K3BAs2 (#15); vdW-DF; volume of the conventional unit cell 783.2 Å³; number of atoms in the cell 24
CaCo2P2 (I4/mmm); r2SCAN; volume of the conventional unit cell 140.5 Å³; number of atoms in the cell 10
LaPd2Au4 (I4/mmm); PBEsol; volume of the conventional unit cell 259.8 Å³; number of formula units Z 2
ZrPd5Ag2 (#139); EAM (force field); volume of the conventional unit cell 263.4 Å³; number of formula units Z 2
CaYPt4Si4 (P4mm); r2SCAN; volume of the conventional unit cell (10 atoms) 172.7 Å³
ZrTa2PdZn2 (#107); r2SCAN; volume of the conventional unit cell (Z = 4) 403.6 Å³; volume per atom 16.81 Å³
BiInTe (P-3m1); r2SCAN; volume of the conventional unit cell (6 atoms) 228.8 Å³
SrAl2S4 (Cccm); PET-MAD-S 1.6 (machine-learned potential); volume of the conventional unit cell (28 atoms) 663.0 Å³; volume per atom 23.68 Å³
Al3N2As (#36); MACE-MPA-0 (machine-learned potential); volume of the conventional unit cell 330.0 Å³; number of formula units Z 4
VSbF8 (#5); r2SCAN+rVV10; volume of the conventional unit cell (Z = 2) 277.6 Å³
H2Ca2O3 (#164); rev-vdW-DF2; volume of the conventional unit cell (7 atoms) 83.77 Å³
Ba2PtGa (#160); r2SCAN+rVV10; volume of the conventional unit cell (hexagonal axes, Z = 3) 454.8 Å³; volume per atom 37.90 Å³
NiAuAg2 (R3m); EAM (force field); volume of the conventional unit cell (hexagonal axes) 189.3 Å³; number of formula units Z 3; volume per atom 15.77 Å³
YLu3Cu4C4 (#65); PBEsol; volume of the conventional unit cell 704.9 Å³; number of formula units Z 4; volume per atom 14.69 Å³
NaHSO4 (#14); r2SCAN; volume of the conventional unit cell (28 atoms) 329.8 Å³
Zn4Fe2Al3Ta3N12 (#7); r2SCAN; volume of the conventional unit cell 573.6 Å³; number of formula units Z 2
Mg2PdH4 (I4/mmm); SevenNet-0 (machine-learned potential); volume of the conventional unit cell (Z = 2) 125.7 Å³
Mg2MnCu3Sb3 (Imm2); r2SCAN; volume of the conventional unit cell (Z = 2) 349.4 Å³
RbCr2Se4 (#12); r2SCAN+rVV10; volume of the conventional unit cell 366.5 Å³; number of formula units Z 2
Mn2BeB2 (#65); r2SCAN; volume of the conventional unit cell 84.30 Å³; number of atoms in the cell 10
YIrBi (#189); r2SCAN; volume of the conventional unit cell (9 atoms) 201.6 Å³
Ra2Ge (#225); r2SCAN; volume of the conventional unit cell (12 atoms) 562.6 Å³; volume per atom 46.88 Å³
CaPb2CdTe2O12 (#147); r2SCAN+rVV10; volume of the conventional unit cell (Z = 1) 242.8 Å³; volume per atom 13.49 Å³
Li2OsFeN6 (R-3); MACE-MPA-0 (machine-learned potential); volume of the conventional unit cell (hexagonal axes) 294.4 Å³; number of formula units Z 3; volume per atom 9.813 Å³
BaPd6In12 (#166); r2SCAN; volume of the conventional unit cell (hexagonal axes) 1276 Å³; number of formula units Z 3; volume per atom 22.38 Å³
Ca2Ni3PdSn4 (#115); r2SCAN; volume of the conventional unit cell 202.8 Å³; number of formula units Z 1; volume per atom 20.28 Å³
Ag3AsSe4 (#31); r2SCAN; volume of the conventional unit cell 405.1 Å³; number of formula units Z 2
Li2MnCr(PO4)2 (#11); r2SCAN+U; volume of the conventional unit cell 299.6 Å³; number of atoms in the cell 28; volume per atom 10.70 Å³
Y4Fe3C3 (#218); r2SCAN; volume of the conventional unit cell (Z = 2) 376.2 Å³
Zr5Si2Te2 (#64); r2SCAN; volume of the conventional unit cell 755.6 Å³; number of formula units Z 4
Na2TiCl6 (#148); r2SCAN+rVV10; volume of the conventional unit cell (hexagonal axes, Z = 3) 639.9 Å³
Y3Fe2Ni4 (#12); r2SCAN; volume of the conventional unit cell (18 atoms) 313.0 Å³